Compound	Space group	Case	Functional	Remark	Result
Cu2CdGeTe2S2	C2, no. 5	N substitutional on S	r2SCAN with HSE06 band edges	-	(0/−1) thermodynamic transition level above the valence band edge 0.04 eV; (0/−1) thermodynamic transition level below the conduction band edge 1.01 eV
Rb2Ag4S3	C2/m, no. 12	H interstitial defect	HSE06 hybrid DFT	further charges may be stable	(+1/−1) thermodynamic transition level above the valence band edge 0.83 eV; (+1/−1) thermodynamic transition level below the conduction band edge 0.11 eV
β-trisilicon tetranitride	-	Si-site vacancy	HSE06 hybrid DFT	-	(−3/−4) thermodynamic transition level above the valence band edge 3.26 eV; (−3/−4) thermodynamic transition level below the conduction band edge 2.51 eV
Al5C3N	P6_3/mmc, no. 194	N-on-Al antisite defect, site 4f at 1/3 2/3 0.05	DD-RSH-CAM	further charges may be stable	(0/−3) thermodynamic transition level above the valence band edge 1.86 eV; (0/−3) thermodynamic transition level below the conduction band edge 0.71 eV; (−3/−4) thermodynamic transition level above the valence band edge 1.89 eV; (−3/−4) thermodynamic transition level below the conduction band edge 0.69 eV
h-BN	P63/mmc	C on N's site	HSE06 hybrid DFT	The perfect crystal gains by a distortion that a defect or a carrier set off in another calculation, so it is probably unstable at 0 K, and these numbers are for the undistorted form	(0/−1) thermodynamic transition level above the valence band edge 2.43 eV; (0/−1) thermodynamic transition level below the conduction band edge 2.44 eV
CuMgInTe3	Cm, no. 8	Mg-site vacancy	HSE06 hybrid DFT	-	(−1/−2) thermodynamic transition level above the valence band edge 0.38 eV; (−1/−2) thermodynamic transition level below the conduction band edge 1.03 eV
amorphous Hf16.67Si16.67O66.67	-	Ba substitutional on Hf, mean over sites	HSE06 hybrid DFT	this method failed its lab check; a learned potential made the glass	(0/−1) thermodynamic transition level above the valence band edge 2.23 eV; (0/−1) thermodynamic transition level below the conduction band edge 3.71 eV; (−1/−2) thermodynamic transition level above the valence band edge 1.56 eV; (−1/−2) thermodynamic transition level below the conduction band edge 4.38 eV; (0/−2) thermodynamic transition level above the valence band edge 1.89 eV; (0/−2) thermodynamic transition level below the conduction band edge 4.05 eV
C16H8F4N2S2	P21/c	O on F's site, site 4e at 0.17 0.05 0.11	r2SCAN+rVV10 with HSE06 band edges	-	(0/−1) thermodynamic transition level above the valence band edge 1.83 eV; (0/−1) thermodynamic transition level below the conduction band edge 1.98 eV
C3H4BN2Cl3	P-1	O on Cl's site, site 2i at 0.26 0.25 0.94	HSE06 hybrid DFT	-	(+1/0) thermodynamic transition level above the valence band edge 0.80 eV; (+1/0) thermodynamic transition level below the conduction band edge 4.89 eV; (0/−1) thermodynamic transition level above the valence band edge 1.37 eV; (0/−1) thermodynamic transition level below the conduction band edge 4.32 eV
orthorhombic calcium titanium trioxide	Pnma, no. 62	Ti-site vacancy	HSE06 hybrid DFT	further charges may be stable; By its imaginary polar vibration the perfect crystal would distort at 0 K, and these numbers are for the undistorted form	(+2/0) thermodynamic transition level above the valence band edge 1.35 eV; (+2/0) thermodynamic transition level below the conduction band edge 2.57 eV; (0/−4) thermodynamic transition level above the valence band edge 1.62 eV; (0/−4) thermodynamic transition level below the conduction band edge 2.31 eV
Ba3Hf2O7	I4/mmm	interstitial Ba	HSE06 hybrid DFT	further charges may be stable	(+2/+1) thermodynamic transition level above the valence band edge 4.61 eV; (+2/+1) thermodynamic transition level below the conduction band edge 0.58 eV; (+1/0) thermodynamic transition level above the valence band edge 4.75 eV; (+1/0) thermodynamic transition level below the conduction band edge 0.44 eV
ordered ZrSe0.5S1.5	C2/m, no. 12	Se-site vacancy	r2SCAN+rVV10 with HSE06 band edges	further charges may be stable	(+2/+1) thermodynamic transition level above the valence band edge 1.29 eV; (+2/+1) thermodynamic transition level below the conduction band edge 0.05 eV; (+1/0) thermodynamic transition level above the valence band edge 1.33 eV; (+1/0) thermodynamic transition level below the conduction band edge 0.01 eV
rhombohedral lanthanum oxide fluoride	R-3m, no. 166	O-on-F antisite defect	HSE06 hybrid DFT	further charges may be stable	(0/−1) thermodynamic transition level above the valence band edge 0.83 eV; (0/−1) thermodynamic transition level below the conduction band edge 5.02 eV
C15H10Cl2O	P-1, no. 2	H-site vacancy, site 2i at 0.39 0.85 0.26	r2SCAN+rVV10 with HSE06 band edges	further charges may be stable	(+1/0) thermodynamic transition level above the valence band edge 0.79 eV; (+1/0) thermodynamic transition level below the conduction band edge 2.16 eV
beta-dimagnesium diphosphate	-	S substitutional on O, site 8j at 0.23 0.15 0.22	r2SCAN with HSE06 band edges	further charges may be stable	(+2/+1) thermodynamic transition level above the valence band edge 1.40 eV; (+2/+1) thermodynamic transition level below the conduction band edge 6.10 eV; (+1/0) thermodynamic transition level above the valence band edge 1.74 eV; (+1/0) thermodynamic transition level below the conduction band edge 5.75 eV
Li8N2Te	I4_1md, no. 109	S substitutional on N	HSE06 hybrid DFT	further charges may be stable	(+1/0) thermodynamic transition level above the valence band edge 3.36 eV; (+1/0) thermodynamic transition level below the conduction band edge 0.03 eV